Computed values

[r²SCAN] Sc6MoO12 (R-3): volume of the unit cell (hexagonal axes) = 644.1 Å³, number of atoms in the cell = 57
[optB88-vdW] TiO2(B) (C2/m): volume of the conventional unit cell = 290.6 Å³, number of formula units Z = 8
[GGA-PBE] palladium: conventional cell volume (4 atoms) = 61.03 Å³, volume per atom = 15.26 Å³
[HSE06+D3] ZrTiS4 (P2/m): conventional cell volume = 127.4 Å³, number of atoms in the cell = 6
[GGA-PBEsol] Mg2TiGeO6 (R3): unit cell volume (hexagonal axes, Z = 3) = 300.0 Å³
[WC] KCaAs (P4/nmm): volume of the unit cell (6 atoms) = 196.5 Å³
[r²SCAN] Ag4Al3 (Immm): volume of the unit cell = 228.9 Å³, number of atoms in the cell = 14
[WC] cubic perovskite cesium tin fluoride: cell volume = 103.4 Å³, number of atoms in the cell = 5, volume per atom = 20.68 Å³
[GGA-PBEsol] Li2CaPbBr6 (R3): cell volume V (hexagonal axes) = 833.8 Å³, number of formula units Z = 3
[PBEsol0+SOC] LuAsO3 (R3m): unit cell volume (hexagonal axes) = 242.1 Å³, number of atoms in the cell = 15
[PBE+D3(BJ)] zinc tin arsenide (P3m1): unit cell volume (4 atoms) = 102.2 Å³
[GGA-PBEsol] Rb2TeO3 (P321): unit cell volume (12 atoms) = 271.5 Å³